DFT results

orthorhombic F$_{3}$O$_{2}$Rb$_{2}$V (Pnma) | r2SCAN | hull distance 0.0 meV/atom | crystal binding energy relative to isolated atoms 4.72 eV/atom | calculated density 3.98 g/cc
monoclinic Ac$_{2}$PuRb$_{3}$Se$_{6}$ (C2/m) | r2SCAN+rVV10 | main component V$_{zz}$ of the EFG tensor at Ac 12.3 ×10²¹ V/m² | electric field gradient asymmetry η at the actinium nucleus 0.00
orthorhombic O$_{3}$W (Pbcn) | r2SCAN | nearest-neighbour bond length d(W–O) 1.76 Å
B2 CaCd | r2SCAN | ratio of absorption cross-section to particle volume for a small sphere suspended in water at wavelengths of 400 to 700 nm 34 μm²/μm³ | ratio of absorption cross-section to particle volume for a small sphere suspended in water at wavelengths of 700 to 1350 nm 8.2 μm²/μm³
tetragonal InLa$_{2}$Pt$_{4}$Zn$_{3}$ (P$\bar{4}$m2) | r2SCAN | main component V$_{zz}$ of the EFG tensor at La 4.42 ×10²¹ V/m² | electric field gradient asymmetry η at the lanthanum nucleus 0.37 | absolute value of the nuclear quadrupole coupling constant of lanthanum 22.0 MHz | position of the highest-frequency peak in the lanthanum NQR spectrum 4.65 MHz | main component V$_{zz}$ of the EFG tensor at In -6.54 ×10²¹ V/m² | electric field gradient asymmetry η at the indium nucleus 0.00
monoclinic GeSbSc$_{4}$Te$_{2}$ (P2/m) | r2SCAN | K$_{0}$ 70 GPa
orthorhombic Rh$_{3}$Y$_{4}$Zn (Pmmm), (011) facet, terminated by YRh over YRh and YRh and, on the other side, terminated by YZn over YRh | r2SCAN | average surface energy 1.43 J/m^2 | mean direction-averaged surface stress (tensile positive) 0.1 N/m
monoclinic Ga$_{2}$SeTe$_{2}$ (Cc) | r2SCAN+rVV10 | occupied Te 5p band center relative to the valence band maximum -2.58 eV | per-atom electron population of the occupied Se(4p) states 4.4 | occupied Se 4p band center relative to the valence band maximum -3.62 eV
chalcopyrite As$_{2}$SnZn | LDA | polycrystalline shear modulus in the Voigt-Reuss-Hill approximation 32.46 GPa | VRH-averaged elastic modulus E 83.24 GPa | elastic modulus C$_{11}$ 91.44 GPa | elastic modulus C$_{12}$ 50.06 GPa | elastic modulus C$_{13}$ 48.97 GPa | elastic modulus C$_{33}$ 94.16 GPa [experiment: Young's modulus = 97.7 GPa]
Sn2HfGe3Se12 (P1) | MACE-MPA-0 (machine-learned potential) | K$_{0}$ 10 GPa
Rb2CuCoCl6 (C2/m) | HSE06 | computed minimum direct band gap 2.38 eV
monoclinic BaCu$_{2}$F$_{8}$ (C2) | r2SCAN | VB1–VB2 splitting 0.26 eV
hexagonal AsNZr$_{2}$ (P6$_{3}$/mmc) | r2SCAN | reflectivity at 450 nm 46 % | reflectivity at 550 nm 48 % | reflectivity at 633 nm 53 % | reflectivity at 650 nm 54 %
WC(11$\bar{2}$0) [P$\bar{6}$m2]/AgGaTe$_{2}$(101) [I$\bar{4}$2d] stack | r2SCAN+rVV10 (remark: this method failed a lab check: work of separation) | ideal work of separation (W$_{sep}$) 1.85 J/m^2
tetragonal Co$_{2}$GeLaSi (I4mm) | r2SCAN | heat of formation -0.6 eV/atom
rhombohedral Mo$_{6}$Se$_{8}$Yb (R$\bar{3}$) | r2SCAN | calculated density 7.34 g/cc
La3Ni3Zn (Cmcm) | r2SCAN | plasma frequency ω$_{p}$ 2.71 eV | square root of the mean-square Fermi velocity 2.83 ×10⁵ m/s | ρλ 20.7 ×10⁻¹⁶ Ω m² | plasma frequency along the direction where it is lowest 2.24 eV | largest intraband plasma frequency 3.23 eV | product of resistivity and electron mean free path along the most favourable axis 15.5 ×10⁻¹⁶ Ω m²
trigonal CLa$_{2}$N$_{2}$O$_{2}$ (P$\bar{3}$m1) | r2SCAN | Fröhlich coupling constant α for electrons 3.62 | electron polaron binding energy 232 meV | effective longitudinal optical phonon frequency 60 meV
ScTi3Rh12 (P4/mmm) | r2SCAN | single-crystal elastic constant C11 347 GPa | single-crystal elastic constant C12 184 GPa | single-crystal elastic constant C13 182 GPa | single-crystal elastic constant C33 345 GPa | single-crystal elastic constant C44 160 GPa | single-crystal elastic constant C66 166 GPa
rhombohedral Ca$_{4}$Ga$_{2}$Zn (R$\bar{3}$m) | r2SCAN | main component V$_{zz}$ of the EFG tensor at Zn 0.16 ×10²¹ V/m² | electric field gradient asymmetry η at the zinc nucleus 0.00 | absolute value of the nuclear quadrupole coupling constant of zinc 0.486 MHz | position of the highest-frequency peak in the zinc NQR spectrum 0.146 MHz | main component V$_{zz}$ of the EFG tensor at Ga -0.91 ×10²¹ V/m² | electric field gradient asymmetry η at the gallium nucleus 0.00
orthorhombic Bi$_{3}$CoRh (Cmmm), double counting: fixed, kelvin: 600 | PBEsol+DMFT at 600 K with a fixed double counting, paramagnetic | gap in the paramagnetic DMFT spectral function 0.0 eV | m*/m$_{band}$ (DMFT) 1.76 | DMFT Sommerfeld coefficient per mole of formula units 22.1 mJ/(mol K²) | maximum single-axis long-lived local moment of the paramagnetic phase from DMFT 0.83 μ_B | highest DMFT-calculated instantaneous local moment along the quantization axis 1.52 μ_B
orthorhombic MoW$_{2}$ (Cmme) | HSE03+SOC | computed VBM–CBM gap 0.0 eV
cuspidine (Ca$_{4}$F$_{2}$O$_{7}$Si$_{2}$), V$_{\mathrm{Si}}$ center, site 4e at 0.23 0.19 0.63 | r2SCAN with HSE06 band edges | (0/2-) charge transition level above the VBM 3.29 eV | (0/2-) charge transition level below the CBM 3.17 eV | (2-/4-) charge transition level above the VBM 4.45 eV | (2-/4-) charge transition level below the CBM 2.01 eV
CdCl2-type Cl$_{2}$Co (R$\bar{3}$m) | vdW-DF3-opt2 | heat of formation -0.7 eV/atom [experiment: formation enthalpy = -313 kJ/mol (CdCl2 type)]
type-a CuF$_{3}$K | r2SCAN | average on-site force constant of K 38 N/m | average on-site force constant of Cu 247 N/m | average on-site force constant of F 92 N/m
rhombohedral Au$_{6}$Ba$_{2}$SiSn (R$\bar{3}$m) | r2SCAN | main component V$_{zz}$ of the EFG tensor at Si 1.66 ×10²¹ V/m² | electric field gradient asymmetry η at the silicon nucleus 0.00
monoclinic Li$_{3}$MnO$_{6}$Pt (C2) | r2SCAN | main component V$_{zz}$ of the EFG tensor at Mn -3.13 ×10²¹ V/m² | electric field gradient asymmetry η at the manganese nucleus 0.58 | absolute value of the nuclear quadrupole coupling constant of manganese 25.0 MHz | position of the highest-frequency peak in the manganese NQR spectrum 7.08 MHz
NbHfYO$_6$ (No. 163) | SevenNet-0 (machine-learned potential) | lowest Γ-point phonon frequency excluding acoustic modes (imaginary reported as negative) 56.98 cm-1
beta-KSiH3 (Pnma) | strained cells' stresses (r2SCAN+rVV10) | P-wave modulus (AMSET input) 30 GPa
orthorhombic Cs$_{4}$Mg$_{2}$PbSn (Amm2) | r2SCAN + spin-orbit coupling | valence-band spin splitting Δ$_{v}$ 21 meV | SOC-induced conduction-band spin splitting 0.00 meV | spin-splitting coefficient α for conduction electrons 0.11 eV Å
La5O2NS4 (C2/m) | r2SCAN + spin-orbit coupling | Seebeck coefficient S of the undoped material in its most conductive direction at 900 K 151 uV/K | zero-doping Seebeck coefficient at 900 K in the second most conductive principal direction -813 uV/K | undoped Seebeck coefficient along the third-best conducting direction at 900 K -1072 uV/K
trigonal CaLaP$_{2}$Pt$_{2}$ (P$\bar{3}$m1) | r2SCAN | K$_{0}$ 108 GPa